DFT results

compound & space group & case & theory & remark & result \\
\hline
ferrous pseudobrookite (FeTi$_2$O$_5$) & - & - & r2SCAN+U & - & average on-site force constant of Fe 159 N/m; average on-site force constant of Ti 351 N/m; average on-site force constant of O 211 N/m \\
YVO2(SeO3)2 & Aem2 & (110) surface, ending in O over O and O & DFT-r2SCAN & - & displacement of surface oxygen atoms away from the middle of the slab 0.20 angstrom \\
Sr$_2$CuO$_2$Cl & R$\bar{3}$m, no. 166 & - & optB88-vdW & doubtful & directional harmonic mean hole mass ⟨1/m$_h$*⟩⁻¹ 8.359 m0 \\
RhCo$_5$ & P$\bar{6}$2m, no. 189 & - & DFT-PBEsol & - & v$_t$ (polycrystal) 3.374 km s⁻¹; θ$_D$ from elastic constants 503.5 K \\
YNbN2 & Pnma & - & DFT-r2SCAN & - & bulk elastic modulus 223 GPa \\
Fe$_4$AuAl$_5$ & P4/mmm, no. 123 & - & DFT-r2SCAN & - & shear modulus 80.1 GPa; E-modulus 198 GPa; Poisson ratio 0.23; crystal density 7.10 g/cc; hydrostatic bulk modulus 123 GPa; universal anisotropy index A^U 0.78 \\
ZrTiAg & P4/nmm & - & DFT-PBEsol & - & bulk elastic modulus 115 GPa \\
LiCa$_2$CuN$_2$ & P4$_2$/mnm, no. 136 & - & DFT-r2SCAN & - & Pugh's ductility index (B/G) 1.82; compressional wave velocity 6.63 km s⁻¹; v$_t$ 3.74 km s⁻¹; average sound speed v$_{avg}$ 4.16 km s⁻¹; T$_{Debye}$ 499 K; κ$_{min}$ 1.3 W/(m K) \\
Cs2Cr2USe6 & C2/m & at 600 K & r2SCAN+rVV10 & - & lattice component of thermal conductivity (κ$_l$) 0.72 W/(m K); lattice thermal conductivity without isotope scattering 0.72 W/(m K); lattice thermal conductivity including grain-boundary scattering (100 nm grains) 0.62 W/(m K); thermal diffusivity due to phonons 0.52 mm²/s; C$_V$/V 1.39 MJ/(m³ K); heat-capacity-weighted anharmonic phonon linewidth as a percentage of frequency 4.1 \\
Y3AgAl3 & C2/m & - & DFT-r2SCAN & - & elastic constant C$_{46}$ 2.3 GPa \\
F-43m BeS(110) on Pm-3m KZnF3(110) & - & - & r2SCAN+rVV10 & - & work of separation W$_{sep}$ 1.30 J m⁻²; minimum atom–atom distance between film and substrate 1.52 angstrom; interface dipole 0.66 eV \\
AgBi$_2$ScS$_5$ & Cmc2$_1$, no. 36 & - & DFT-r2SCAN & - & Pugh's ductility index (B/G) 2.84; compressional wave velocity 3.10 km s⁻¹; v$_t$ 1.52 km s⁻¹; average sound speed v$_{avg}$ 1.70 km s⁻¹; T$_{Debye}$ 176 K; κ$_{min}$ 0.41 W/(m K) \\
SrW$_2$O$_6$ & C2/m, no. 12 & (001) biaxial strain, ε = -1% & DFT-PBEsol & - & lowest zone-center optical phonon frequency (negative if imaginary) 109.5 1/cm \\
TiFe$_2$Pt & P4/mmm, no. 123 & - & DFT-r2SCAN & - & DOS at E$_F$ with SOC 0.68 per eV per atom; SOC-corrected cohesive energy 5.17 eV per atom \\
Sr$_2$Au$_2$Pb & Cmmm, no. 65 & - & DFT-r2SCAN & - & 5d orbital population per Au atom (occupied states) 9.8; occupied Au 5d band center relative to the Fermi level -4.55 eV; 6s orbital population per Pb atom (occupied states) 1.8; occupied Pb 6s band center relative to the Fermi level -8.47 eV; 6p orbital population per Pb atom (occupied states) 3.4; occupied Pb 6p band center relative to the Fermi level -1.55 eV \\
LaY$_2$Sb$_3$ & Immm, no. 71 & - & r2SCAN+rVV10 & - & elastic constant C$_{11}$ 110 GPa; elastic constant C$_{12}$ 17.7 GPa; elastic constant C$_{13}$ 59.7 GPa; elastic constant C$_{22}$ 150 GPa; elastic constant C$_{23}$ 18.0 GPa; elastic constant C$_{33}$ 110 GPa \\